Simulation summary

According to r²SCAN, MgZn2TeO6 in C2/c has a C11 of 222 GPa, a C12 of 101 GPa, a C13 of 99.4 GPa, a C22 of 256 GPa, a C23 of 94.9 GPa and a C33 of 255 GPa.